DFT results

According to DFT (r2SCAN), tetragonal TaNbC2 [P4/mmm] has a cell volume (4 atoms) of 44.78 Å³ and a volume per atom of 11.19 Å³.
According to DFT (PBEsol), rhombohedral MgCdSSe [R3m] has a cell volume (hexagonal axes) of 303.6 Å³, a number of formula units Z of 3 and a volume per atom of 25.30 Å³.
According to DFT (PBE), trigonal MgZnO2 [P3m1] has a cell volume of 147.4 Å³ and a number of formula units Z of 3.
According to DFT (PBEsol), rhombohedral HgCdSTe [R3m] has a cell volume (hexagonal axes, 12 atoms) of 356.0 Å³.
At the PET-OMAD-S (machine-learned potential) level, orthorhombic BaLaSi2 [Cmcm] shows a cell volume of 444.7 Å³, a number of atoms in the cell of 16 and a volume per atom of 27.79 Å³.
According to DFT (r2SCAN), hexagonal CaPd3Si2 [P6/mmm] has a cell volume of 102.1 Å³, a number of formula units Z of 1 and a volume per atom of 17.01 Å³.
At the DFT (PBEsol) level, orthorhombic Hf2Co2SiGe3 [Amm2] shows a cell volume of 242.1 Å³ and a number of atoms in the cell of 16.
According to DFT (PBE), LaLu2BiO6 [Pmn21] has a cell volume of 298.6 Å³ and a number of atoms in the cell of 20.